compound; symmetry; method; remark; result
BePb5S4Te2; P3m1; GGA-PBEsol; -; "unit cell volume 388.3 Å³; number of atoms in the cell 12; volume per atom 32.36 Å³"
beta-PbO; Pbcm; rev-vdW-DF2; -; unit cell volume (Z = 4) 157.2 Å³
ZrNbTi2Si4; Cmmm; optB88-vdW; -; "unit cell volume 259.8 Å³; number of atoms in the cell 16"
InGa2As3; I-4m2; PET-OMat-S (machine-learned potential); -; "unit cell volume 308.5 Å³; number of atoms in the cell 12; volume per atom 25.71 Å³"
Na3BiCo2O6; C2/m; PBE+U; -; unit cell volume (24 atoms) 288.7 Å³
La2Ga2Si; Cmcm; r2SCAN+rVV10; -; unit cell volume (Z = 4) 487.2 Å³
C20H15BrN2OS; P-1; r2SCAN+rVV10; -; "unit cell volume 847.2 Å³; number of atoms in the cell 80"
TiIrSi2; Pmn21; PET-OMat-S (machine-learned potential); -; "unit cell volume 113.9 Å³; number of formula units Z 2"
Zr3Al3C5; P63/mmc; r2SCAN+SOC; -; "unit cell volume 268.3 Å³; number of atoms in the cell 22"
GeSiSb2O; Cc; MACE-MPA-0 (machine-learned potential); -; "unit cell volume 510.1 Å³; number of formula units Z 4; volume per atom 25.50 Å³"
Ca2AsH; P4/nmm; r²SCAN; -; "unit cell volume 159.1 Å³; number of atoms in the cell 8"
Cr3O4(OH)2; C2/m; r²SCAN; -; unit cell volume (Z = 2) 186.3 Å³
Zn15GeS16; I-43m; r²SCAN; -; "unit cell volume (Z = 2) 1281 Å³; volume per atom 20.02 Å³"
Y3ScCu4; Im-3m; GGA-PBE; -; "unit cell volume 322.9 Å³; number of formula units Z 2"
NH4Eu(SO4)2; P21/c; r2SCAN+rVV10; -; unit cell volume (Z = 4) 656.6 Å³
(NH4)2ThW6(S2)6(S6)S2Br8Cl6; P-1; HSE06+D3; -; unit cell volume (Z = 1) 1080 Å³
C12H24N2Se2; P-1; r2SCAN+D3(BJ)-ATM+SOC; -; unit cell volume (40 atoms) 369.1 Å³
Sc2(CN2)3 (scandium carbodiimide); R-3c; r²SCAN; -; "unit cell volume (hexagonal axes) 890.3 Å³; number of formula units Z 6; volume per atom 13.49 Å³"
CsTlB2Cl8; R-3; r2SCAN+rVV10; -; unit cell volume (hexagonal axes, 36 atoms) 981.4 Å³
InAl3P3As; P3m1; r²SCAN; -; "unit cell volume 178.9 Å³; number of atoms in the cell 8"
wurtzite indium antimonide; -; PBE+D3(BJ); -; "unit cell volume 140.2 Å³; number of atoms in the cell 4"
Sc6AlInN8; Cm; GGA-PBEsol; -; "unit cell volume 353.0 Å³; number of atoms in the cell 32"
CsSnI3 (cesium tin iodide); Pnma; SCAN; it relaxed far from the starting structure; "unit cell volume 936.0 Å³; number of atoms in the cell 20; volume per atom 46.80 Å³"
CsScCl4; P-62m; r2SCAN+rVV10; -; "unit cell volume 561.4 Å³; number of formula units Z 3"